Computed values

At the DFT (PBE) level, AlB2-type TiB2 [P6/mmm] shows a unit cell volume of 25.68 Å³ and a number of formula units Z of 1.
At the r2SCAN+rVV10 level, AlInCu2Ag2Ti2 [P-4m2, No. 115] shows a unit cell volume of 124.4 Å³ and a number of formula units Z of 1.
At the OFR2 level, AlZnHf [Imma, No. 74] shows a unit cell volume (12 atoms) of 194.9 Å³ and a volume per atom of 16.24 Å³.
According to hybrid DFT (HSE06), ZnRu2V [Fm-3m, No. 225] has a unit cell volume of 209.9 Å³ and a number of formula units Z of 4.
According to PBE+D3(BJ), Bi8Te9 [R-3m, No. 166] has a unit cell volume (hexagonal axes) of 1719 Å³ and a number of atoms in the cell of 51.
At the HSE12s level, In2Co [Fddd, No. 70] shows a unit cell volume (Z = 16) of 853.8 Å³.
According to DFT (PBEsol), Na8SeS3 [Pm-3m, No. 221] has a unit cell volume of 282.2 Å³ and a number of formula units Z of 1.
According to DFT (r2SCAN), CoMnSb2 [P-3m1, No. 164] has a unit cell volume of 75.96 Å³, a number of atoms in the cell of 4 and a volume per atom of 18.99 Å³.